Computed values

With DFT-LDA, we obtain for cubic PbHfO₃ a conventional cell volume of 67.84 Å³ and a number of atoms in the cell of 5.
With r2SCAN-L, we obtain for Cu3AsSe4 [P-43m] a unit cell volume of 174.5 Å³ and a number of formula units Z of 1.
With PET-OMat-S (machine-learned potential), we obtain for ZnSb2 [Pa-3] a cell volume of 304.6 Å³ and a number of atoms in the cell of 12.
Calculations on In₃GaPAs₃ [P1] with DFT (r2SCAN) yield a unit cell volume of 210.5 Å³ and a number of formula units Z of 1.